Compound  Symmetry  Case  Method  Surface ionization energy [eV]
trirutile NiSb2O6  -  (100)-oriented surface, terminated by 3 O, with NiSb2 beneath, from the bulk band edges  r2SCAN+U  8.6
Cu2ZrF8  I222  (013)-oriented surface, F-terminated, with F and F beneath, from the bulk band edges  hybrid DFT (HSE06)  10.8
Na2BiSbSe4  P21/c  (120)-oriented surface  DFT (r2SCAN)  5.1
chalcopyrite CdSiAs2  I-42d  (110) surface  DFT (r2SCAN)  5.4
MgHg2Se3  Imm2  (010)-oriented surface, 12.9 Å thick  hybrid DFT (HSE06)  6.3
spinel CoRh2S4  -  (110)-oriented surface, S-terminated, with Rh beneath, from the bulk band edges  hybrid DFT (HSE06)  6.0
Y3GaS6  Cmc21  (111)-oriented surface, GaS-terminated, with S beneath, from the bulk band edges  DFT (r2SCAN)  6.0
MnP4  Cc  (110)-oriented surface, P-terminated, with P and MnP beneath, from the bulk band edges  DFT (r2SCAN)  5.1
Sr2YGaS5  Cmc21  (100)-oriented surface, Sr2YGaS5-terminated, with Sr2YGaS5 beneath, from the bulk band edges  DFT (r2SCAN)  5.4
LiTlHPO3  C2  (100)-oriented surface  r2SCAN+rVV10  5.8
ordered AgInTe1.5S0.5  C2  (110)-oriented surface, Ag-terminated, with Te beneath, from the bulk band edges  hybrid DFT (HSE06)  5.4
ordered MgTe0.5Se0.5  I-42d  (110)-oriented surface, Mg-terminated, with TeSe beneath, from the bulk band edges  r2SCAN+rVV10  6.2